Simulation summary

formula, symmetry, case, experiment, functional, MLIP harmonic CV(298 K) [J/(mol K)]
Ba7GdAlZrTi6O24, R3m, element: Gd, -, "a learned potential, harmonic, at constant volume, without any electrons' part, on a structure that the potential relaxed and DFT didn't", 792
Au, No. 225, -, "heat capacity = 25.2 J/(mol K) (293 K, pure)", "a learned potential, harmonic, at constant volume, on a structure that the potential relaxed and DFT didn't", 24.4
VTiTbN₄, No. 33, -, -, "PET-OMat, harmonic, at constant volume, on a structure that the potential relaxed and DFT didn't", 127.4
PtHfIrO6, Pmn21, -, -, "PET-OMat, harmonic, at constant volume, on a structure that the potential relaxed and DFT didn't", 166.5
Ta₂ZrS₆, No. 162, -, -, "a learned potential, harmonic, at constant volume, without any electrons' part, on a structure that the potential relaxed and DFT didn't", 199.8
Al2GeO5, C2/c, -, -, "a learned potential, harmonic, at constant volume, without any electrons' part, on a structure that the potential relaxed and DFT didn't", 127.2
BeZn₃S₄, No. 121, -, -, "a learned potential, harmonic, at constant volume, without any electrons' part, on a structure that the potential relaxed and DFT didn't", 170.4
Bi4As2S3, P-3m1, -, -, "PET-MAD, harmonic, at constant volume, on a structure that the potential relaxed and DFT didn't", 216.0
La₂TeO₆, No. 19, -, -, "PET-OMat, harmonic, at constant volume, on a structure that the potential relaxed and DFT didn't", 179.1
NbTiAlO₆, No. 7, -, -, "a learned potential, harmonic, at constant volume, on a structure that the potential relaxed and DFT didn't", 158.4
RhB, No. 216, -, -, "a learned potential, harmonic, at constant volume, without any electrons' part, on a structure that the potential relaxed and DFT didn't", 37.4
Zr₂YN₃, No. 164, element: N, -, "a learned potential, harmonic, at constant volume, without any electrons' part, on a structure that the potential relaxed and DFT didn't", 117.6
Pt31GeS32, Imm2, -, -, "a learned potential, harmonic, at constant volume, without any electrons' part, on a structure that the potential relaxed and DFT didn't", 1370
ZnRh2O5, Pmn21, -, -, "PET-OMat, harmonic, at constant volume, on a structure that the potential relaxed and DFT didn't", 148.8
Ga₅CaSi₃, No. 11, -, -, "PET-MAD, harmonic, at constant volume, on a structure that the potential relaxed and DFT didn't", 202.5
Y₅Si₂, No. 12, -, -, "PET-OMat, harmonic, at constant volume, on a structure that the potential relaxed and DFT didn't", 166.6
ZrRh₂S₅, No. 63, -, -, "PET-MAD, harmonic, at constant volume, on a structure that the potential relaxed and DFT didn't", 178.4
NbRuO₅, No. 14, -, -, "PET-OMat, harmonic, at constant volume, on a structure that the potential relaxed and DFT didn't", 133.0
WScGe₂, No. 55, -, -, "PET-OMat, harmonic, at constant volume, on a structure that the potential relaxed and DFT didn't", 94.0
FeKO₂, No. 33, -, -, "a learned potential, harmonic, at constant volume, on a structure that the potential relaxed and DFT didn't", 81.6
AlAuSiO₄, No. 161, -, -, "a learned potential, harmonic, at constant volume, without any electrons' part, on a structure that the potential relaxed and DFT didn't", 117.6
Pt2ScInTe5, C2/m, -, -, "PET-MAD, harmonic, at constant volume, on a structure that the potential relaxed and DFT didn't", 217.8
Sn₂SiO₆, No. 4, -, -, "PET-MAD, harmonic, at constant volume, on a structure that the potential relaxed and DFT didn't", 154.8
NaCa2GdFe4Ti8O24, Pmm2, -, -, "a learned potential, harmonic, at constant volume, without any electrons' part, on a structure that the potential relaxed and DFT didn't", 768
MnGeTeO₆, No. 163, -, -, "PET-OMat, harmonic, at constant volume, on a structure that the potential relaxed and DFT didn't", 166.5
PtCuSe₂, No. 11, -, -, "PET-MAD, harmonic, at constant volume, on a structure that the potential relaxed and DFT didn't", 94.8
CdBe2O3, Pca21, -, -, "PET-MAD, harmonic, at constant volume, on a structure that the potential relaxed and DFT didn't", 96.0
TiSc₂O₅, No. 63, -, -, "a learned potential, harmonic, at constant volume, on a structure that the potential relaxed and DFT didn't", 146.4
AlAg₅S₄, No. 82, -, -, "PET-MAD, harmonic, at constant volume, on a structure that the potential relaxed and DFT didn't", 231
Al₇Hf₆, No. 166, -, -, "a learned potential, harmonic, at constant volume, without any electrons' part, on a structure that the potential relaxed and DFT didn't", 296
PtMgLa₂Se₅, No. 62, -, -, "PET-MAD, harmonic, at constant volume, on a structure that the potential relaxed and DFT didn't", 216.0
MnLaBaF₇, No. 14, -, -, "PET-OMat, harmonic, at constant volume, on a structure that the potential relaxed and DFT didn't", 226